With r2SCAN, we obtain for PbRaSn (space group P3m1, #156) an electron mass (in the ab plane) of 0.11 m_e and an electron mass (along c) of 0.18 m_e.
With r2SCAN+U+rVV10, we obtain for H10N4NiO8S2 (space group P-1, #2) an electron mass (at 9° from the normal to the bc plane) of 35 m_e.
Calculations on Br6CdLiSc (space group P-31c, #163) with r2SCAN+rVV10 yield an electron mass (in the ab plane) of 3.2 m_e.
Calculations on Ag2GdO4Pr (space group P-3m1, #164) with r2SCAN yield an electron mass (in the ab plane) of 0.87 m_e and an electron mass (along c) of 0.42 m_e.
Calculations on AtAu4Cl3 (space group Cmm2, #35) with r2SCAN+rVV10 yield an electron mass (along b) of 0.75 m_e, an electron mass (along a) of 0.76 m_e and an electron mass (along c) of 1.0 m_e.
With r2SCAN, we obtain for LiThAsO (space group P4/nmm) an electron mass (in the ab plane) of 0.28 m_e and an electron mass (along c) of 16 m_e.
With r2SCAN+rVV10, we obtain for I3Rb (space group Pnma, #62) an electron mass (along a) of 1.2 m_e, an electron mass (along c) of 1.6 m_e and an electron mass (along b) of 4.4 m_e.
With r2SCAN, we obtain for CoN4SrZr2 (space group Cmcm, #63) an electron mass (along a) of 0.55 m_e, an electron mass (along b) of 2.7 m_e and an electron mass (along c) of 5.0 m_e.
With r2SCAN, we obtain for HfO12Tl2U3 (space group R-3m, #166) an electron mass (in the ab plane) of 12 m_e and an electron mass (along c) of 21 m_e.
Calculations on C8H9NO3 (space group P-1, #2) with r2SCAN+rVV10 yield an electron mass (at 23° from [110]) of 3.1 m_e, an electron mass (at 16° from a) of 5.3 m_e and an electron mass (at 17° from the normal to the ab plane) of 10 m_e.
With r2SCAN+U, we obtain for F19Fe10O (space group Amm2, #38) an electron mass (along a) of 2.8 m_e.
With r2SCAN, we obtain for Er2O2Se (space group P-3m1, #164) an electron mass (in the ab plane) of 0.58 m_e and an electron mass (along c) of 0.77 m_e.